Simulation summary

In experiments on BaAl2Si2O8 (celsian, C2/c), the density is 3.4 g/cm³ (specific gravity). According to r²SCAN, BaAl2Si2O8 (P-3) has an energy above the convex hull of 0.0 meV/atom, a cohesive energy of the solid of 6.45 eV per atom and a density of 3.28 g cm⁻³.
According to r²SCAN, the 119Sn nuclear gamma resonance (NGR) spectrum of ScNiCuSn (F$\bar{4}$3m) has a Sn isomer shift δ (vs. CaSnO$_3$ or SnO$_2$) of 1.31 mm/s and a nuclear quadrupole splitting of Sn of 0.00 mm/s.
According to r²SCAN, a (010) slab of Ta$_3$ZnN (Cmcm) (outermost layer Zn, subsurface 2 Ta) has a mean tensile surface stress (τ$_{11}$ + τ$_{22}$)/2 of 3.7 N/m.
At the r2SCAN+U level, Al2VO4 (C2/m) shows a bulk modulus B$_0$ of 214 GPa.
According to r²SCAN, RhPdPtSn (Pmmm) has an orbital-resolved DOS at E$_F$ for Rh 4d (eV⁻¹ per Rh atom) of 1.58, an orbital-resolved DOS at E$_F$ for Pd 4d (eV⁻¹ per Pd atom) of 0.87, an orbital-resolved DOS at E$_F$ for Pt 5d (eV⁻¹ per Pt atom) of 0.87, an orbital-resolved DOS at E$_F$ for Sn 5s (eV⁻¹ per Sn atom) of 0.16 and an orbital-resolved DOS at E$_F$ for Sn 5p (eV⁻¹ per Sn atom) of 0.098.
At the r2SCAN+rVV10 level, thallium(I) tetrachloroaluminate (TlAlCl$_4$) (Pnma) shows an enthalpy of formation of -1.70 eV per atom.
According to r²SCAN, Sc2Ni2Ga (C2/c) has an interband imaginary permittivity ε″ at 3 eV of 13 and an interband imaginary permittivity ε″ at 5 eV of 8.4.
According to r²SCAN, a (100) slab of hafnium titanate (HfTiO$_4$) (Pca2$_1$) (on: cation) (remark: with the H2O split) has a H$_2$O adsorption energy at a metal or metalloid cation site of -1.88 eV and a relative energy of adsorption ΔE$_{ad}$(H$_2$O) − ΔE$_{ad}$(NH$_3$) at a surface metal or metalloid ion of -0.27 eV.